Simulation summary

Calculations on PbAc3Ga5O14 (P321) with r2SCAN yield a heat capacity at 50 K and constant volume of 104 J/(mol K), a heat capacity at 100 K and constant volume of 221 J/(mol K), a heat capacity at 200 K and constant volume of 370 J/(mol K), a heat capacity at 298 K and constant volume of 451 J/(mol K), a heat capacity at 600 K and constant volume of 536 J/(mol K) and a heat capacity at 1000 K and constant volume of 559 J/(mol K).

With PBEsol+DMFT, we obtain for CoNi$_4$Cu$_3$ (P1) an electronic specific-heat coefficient γ of 110.56 mJ/(mol K²).

Calculations on TiVN$_2$ (R$\bar{3}$m) (+2.4% uniaxial strain along [11-20], other dimensions held) with PBEsol+DMFT yield an electronic specific-heat coefficient γ of 10.132 mJ/(mol K²).

With r2SCAN, we obtain for Hf3Zr3AuSb2 (P-62m) an E$_{hull}$ of 0.0 meV/atom, an E$_{coh}$ per atom of 5.60 eV atom⁻¹, a DOS at the Fermi level of 0.55 per eV per atom, a bare Sommerfeld coefficient of 11.61 mJ/(mol K²), a theoretical density of 10.55 g/cc and a ΔE$_f$ with SOC of -0.660 eV atom⁻¹.

Calculations on Ni3SnN (Pm-3m) (-3% biaxial strain in the (111) plane) with PBEsol+DMFT yield an electronic specific-heat coefficient γ of 8.625 mJ/(mol K²).

Calculations on Sc2CrNi9 (P4/mmm) with PBEsol+DMFT yield an electronic specific-heat coefficient γ of 53.39 mJ/(mol K²).

Calculations on Zr$_3$Zn$_4$Sn$_2$ (C2/m) with r2SCAN yield an E$_{hull}$ of 25 meV/atom, an E$_{coh}$ per atom of 3.68 eV atom⁻¹, a DOS at the Fermi level of 0.19 per eV per atom, a bare Sommerfeld coefficient of 4.05 mJ/(mol K²), a theoretical density of 7.60 g/cc and a ΔE$_f$ with SOC of -0.402 eV atom⁻¹.

Calculations on KHgPd$_2$F$_8$ (P$\bar{1}$) with r2SCAN yield an E$_{hull}$ of 72 meV/atom, an E$_{coh}$ per atom of 3.12 eV atom⁻¹, a DOS at the Fermi level of 0.19 per eV per atom, a bare Sommerfeld coefficient of 5.3 mJ/(mol K²), a theoretical density of 5.46 g/cc and a ΔE$_f$ with SOC of -1.735 eV atom⁻¹.